Simulation summary

Task: estimate the r2SCAN+rVV10 result for Ba2IrH5 (I4mm).
Answer: net spin moment 0.00 μB per atom

Task: estimate the LDA result for PbPtSeTe (R3m) (remark: without LO-TO splitting).
Answer: highest Γ-point phonon frequency 182 cm-1